Mn2Co2IrPtAl2 (#115)
functional: r2SCAN meta-GGA
G-modulus: 95.4 GPa
E: 246 GPa
Poisson's coefficient ν: 0.29
ρ: 10.7 g/cc
bulk modulus −V(∂P/∂V): 193 GPa
universal anisotropic index: 1.0

Hf3NiAl3Ge2 (P-62m)
functional: r2SCAN meta-GGA
G-modulus: 70.9 GPa
E: 182 GPa
Poisson's coefficient ν: 0.28
ρ: 9.21 g/cc
bulk modulus −V(∂P/∂V): 138 GPa
universal anisotropic index: 0.63

Zr2CoP (#11)
functional: r2SCAN meta-GGA
G-modulus: 86.8 GPa
E: 218 GPa
Poisson's coefficient ν: 0.26
ρ: 6.77 g/cc
bulk modulus −V(∂P/∂V): 149 GPa
universal anisotropic index: 0.22

SrSb2O6 (#193)
functional: r2SCAN meta-GGA
G-modulus: 45.4 GPa
E: 119 GPa
Poisson's coefficient ν: 0.31
ρ: 5.40 g/cc
bulk modulus −V(∂P/∂V): 93.4 GPa
universal anisotropic index: 0.91

Mg3ZnN (#221)
functional: r2SCAN meta-GGA
G-modulus: 55.6 GPa
E: 135 GPa
Poisson's coefficient ν: 0.21
ρ: 3.30 g/cc
bulk modulus −V(∂P/∂V): 78.9 GPa
universal anisotropic index: 0.12

Ag2ZnFeF7 (#74)
functional: r²SCAN+U
G-modulus: 27.4 GPa
E: 74.0 GPa
Poisson's coefficient ν: 0.35
ρ: 5.31 g/cc
bulk modulus −V(∂P/∂V): 81.4 GPa
universal anisotropic index: 0.23

Ba2Ag3ZnSn4 (#115)
functional: r2SCAN meta-GGA
G-modulus: 20.3 GPa
E: 54.1 GPa
Poisson's coefficient ν: 0.33
ρ: 7.13 g/cc
bulk modulus −V(∂P/∂V): 53.8 GPa
universal anisotropic index: 0.10

Cu2ZnSiTe2Se2 (#5)
functional: r²SCAN+rVV10
G-modulus: 29 GPa
E: 77 GPa

Be2AlPN4 (#62)
functional: r2SCAN meta-GGA
G-modulus: 151 GPa
E: 365 GPa

MnAs3 (#204)
functional: r2SCAN meta-GGA
G-modulus: 41 GPa
E: 89 GPa

Zr3PdAu2Al3 (#189)
functional: r2SCAN meta-GGA
G-modulus: 72.5 GPa
E: 187 GPa
Poisson's coefficient ν: 0.29
ρ: 8.66 g/cc
bulk modulus −V(∂P/∂V): 147 GPa
universal anisotropic index: 0.31

CrVS4 (#187)
functional: r²SCAN+rVV10
G-modulus: 29.5 GPa
E: 72.7 GPa
Poisson's coefficient ν: 0.23
ρ: 3.68 g/cc
bulk modulus −V(∂P/∂V): 35.0 GPa
universal anisotropic index: 5.2

LaRh3Si2 (#74)
functional: r2SCAN meta-GGA
G-modulus: 93.6 GPa
E: 239 GPa
Poisson's coefficient ν: 0.27
ρ: 8.49 g/cc
bulk modulus −V(∂P/∂V): 175 GPa
universal anisotropic index: 0.18

SrBi7Ti6O24 (P1)
functional: r2SCAN meta-GGA
G-modulus: 55.5 GPa
E: 138 GPa
Poisson's coefficient ν: 0.24
ρ: 7.54 g/cc
bulk modulus −V(∂P/∂V): 85.9 GPa
universal anisotropic index: 0.65

CeZn3 (#62)
functional: r2SCAN meta-GGA
G-modulus: 30.0 GPa
E: 77.5 GPa
Poisson's coefficient ν: 0.29
ρ: 7.24 g/cc
bulk modulus −V(∂P/∂V): 61.1 GPa
universal anisotropic index: 0.57

K2Hf(PO4)2 (#147)
functional: r2SCAN meta-GGA
G-modulus: 25.8 GPa
E: 64.8 GPa
Poisson's coefficient ν: 0.26
ρ: 3.57 g/cc
bulk modulus −V(∂P/∂V): 42.3 GPa
universal anisotropic index: 1.0

LiNb3O8 (#8)
functional: r2SCAN meta-GGA
G-modulus: 49.2 GPa
E: 130 GPa
Poisson's coefficient ν: 0.33
ρ: 4.30 g/cc
bulk modulus −V(∂P/∂V): 120 GPa
universal anisotropic index: 1.2

Mn3Pt2Se8 (#12)
functional: r2SCAN meta-GGA
G-modulus: 26 GPa
E: 65 GPa

Cs2CoAl4Si2 (#139)
functional: r²SCAN+rVV10
G-modulus: 28 GPa
E: 65 GPa

RuOF3 (#19)
functional: r2SCAN meta-GGA
G-modulus: 37.4 GPa
E: 84.6 GPa
Poisson's coefficient ν: 0.13
ρ: 4.80 g/cc
bulk modulus −V(∂P/∂V): 32.5 GPa
universal anisotropic index: 1.1

ordered Ge0.5Si0.5S2 (#14)
functional: r2SCAN meta-GGA
G-modulus: 5 GPa
E: 13 GPa

NiAuIn4 (#123)
functional: r2SCAN meta-GGA
G-modulus: 33.3 GPa
E: 88.2 GPa
Poisson's coefficient ν: 0.33
ρ: 9.22 g/cc
bulk modulus −V(∂P/∂V): 84.6 GPa
universal anisotropic index: 0.03

HgBiAs (#156)
functional: r²SCAN+rVV10
G-modulus: 14.0 GPa
E: 36.4 GPa
Poisson's coefficient ν: 0.30
ρ: 9.79 g/cc
bulk modulus −V(∂P/∂V): 28.3 GPa
universal anisotropic index: 4.0

Li3Ga14 (#160)
functional: r²SCAN+rVV10
G-modulus: 31 GPa
E: 78 GPa

PdBe2 (Pnma)
functional: r2SCAN meta-GGA
G-modulus: 91 GPa
E: 231 GPa

RuOs3Ge4 (R3)
functional: r²SCAN+rVV10
G-modulus: 81 GPa
E: 214 GPa

NaB15 (#24)
functional: r2SCAN meta-GGA
G-modulus: 201 GPa
E: 452 GPa
Poisson's coefficient ν: 0.13
ρ: 2.53 g/cc
bulk modulus −V(∂P/∂V): 201 GPa
universal anisotropic index: 0.16
experiment: NaB15 (Imma): density = 2.428 g/cm³ (single crystal, X-ray density from cell parameters, X-ray diffraction)

LaAgGa2Al (#119)
functional: r2SCAN meta-GGA
G-modulus: 52.7 GPa
E: 131 GPa
Poisson's coefficient ν: 0.24
ρ: 6.71 g/cc
bulk modulus −V(∂P/∂V): 83.3 GPa
universal anisotropic index: 0.14

ScAl2Ge (#139)
functional: r2SCAN meta-GGA
G-modulus: 71 GPa
E: 169 GPa

LiMg2Ni3 (#194)
functional: r2SCAN meta-GGA
G-modulus: 44 GPa
E: 116 GPa

Ho5Au2Sb (#140)
functional: r2SCAN meta-GGA
G-modulus: 28.7 GPa
E: 76.0 GPa
Poisson's coefficient ν: 0.33
ρ: 10.8 g/cc
bulk modulus −V(∂P/∂V): 72.6 GPa
universal anisotropic index: 0.69

C7H7LiO4 (#14)
functional: r²SCAN+rVV10
G-modulus: 4.5 GPa
E: 12.4 GPa
Poisson's coefficient ν: 0.37
ρ: 1.50 g/cc
bulk modulus −V(∂P/∂V): 15.0 GPa
universal anisotropic index: 5.8